In3Te (Pmmn) by r2SCAN+rVV10 → field gradient Vzz (Te) 8.40 ×10²¹ V/m², field gradient's asymmetry (Te) 0.23
Sr2Zr3O8 (C2/m), external pressure of 8 GPa by PBEsol → mean electron effective mass 1.15 electron masses
LiScTl2 (P4/mmm) by r2SCAN → resistivity times mean free path along worst axis 18.1 ×10⁻¹⁶ Ω m²
C19H18O2 (P2_1) by r2SCAN+rVV10 → formation energy -0.09 eV per atom